Simulation summary

Within DFT (r2SCAN), W11Sc9Ge4Si12 (space group Pm) is found to have a compression modulus of 177 GPa.
Within DFT (r2SCAN), Ir2Zr3Y (space group Pmc2_1) is found to have a NN Zr–Ir separation of 2.67 Å and a NN Y–Ir separation of 2.79 Å.
Within DFT (r2SCAN), BiAg4Mg5 (space group P4/mmm) is found to have an average volume per atom of 19.8 Å³/atom.
SrMgAu2Zn (space group I-4m2) was studied in DFT (r2SCAN), where its electric field gradient V_zz at Sr equals 3.82 ×10²¹ V/m², its EFG asymmetry (Sr) equals 0.00, its abs(C_Q) for Sr equals 28.1 MHz, its max. NQR freq. (Sr) equals 4.69 MHz, its electric field gradient V_zz at Mg equals -0.17 ×10²¹ V/m² and its EFG asymmetry (Mg) equals 0.00.
Within r²SCAN with HSE06's shift, glassy silicon aluminum boron zinc oxide (Si0.49Al0.22B0.21Zn0.08O1.705) (remark: a learned potential made the glass) is found to have a calculated Tauc gap of 6.253 eV and a refractive index n at λ = 633 nm of 1.538.
monolayer GeI2 stacked on monolayer MoS2 was studied in r²SCAN+rVV10 with HSE06 band edges, where its conduction band discontinuity ΔE_c (positive if higher in the top layer) equals 0.559 eV.
Within hybrid DFT (HSE06), Rh2YCa (space group Cmmm) is found to have an average volume per atom of 19.9 Å³/atom.
Within DFT (r2SCAN), PbGaO4B (space group Pnma) is found to have an avg. on-site spring constant k of Pb of 144 N/m, an avg. on-site spring constant k of Ga of 284 N/m, an avg. on-site spring constant k of B of 604 N/m and an avg. on-site spring constant k of O of 302 N/m.
Within DFT (PBEsol), Pd7Ni2 (space group Fmmm) is found to have a compression modulus of 205 GPa.
Ti12Nb6Ir (space group R-3) was studied in DFT (r2SCAN), where its imaginary part of the interband dielectric function at 0.5 eV equals 104, its imaginary part of the interband dielectric function at 0.75 eV equals 73, its imaginary part of the interband dielectric function at 1 eV equals 62, its imaginary part of the interband dielectric function at 1.25 eV equals 53, its imaginary part of the interband dielectric function at 1.5 eV equals 43 and its imaginary part of the interband dielectric function at 2 eV equals 30.
Within DFT (r2SCAN), Zn4MgY3 (01-18) (space group R-3m) (Y-terminated, with YMgZn4 beneath) is found to have a displacement of surface yttrium atoms away from the middle of the slab of 0.01 Å.
Within DFT (r2SCAN), melt-quenched amorphous Zr-Ti-B (16 at.% Ti and 7 at.% B, balance Zr) (remark: a learned potential made the glass; some cells are partly ordered; not converged) is found to have a 300 K thermopower of 2.2 μV K⁻¹.